Calculated properties

DFT (r2SCAN) predicts that YAl3N4 in P63mc has a mass per unit volume of 3.86 g/cm^3, an E_hull (compound itself excluded from the hull) of 178 meV/atom and an E_coh per atom of 5.79 eV atom⁻¹.
DFT (r2SCAN) gives Zr4C3H2 in R-3m a mass per unit volume of 6.32 g/cm^3, an E_hull (compound itself excluded from the hull) of -12 meV/atom, an E_coh per atom of 6.55 eV atom⁻¹ and a density of states at the Fermi energy of 0.13 per eV per atom.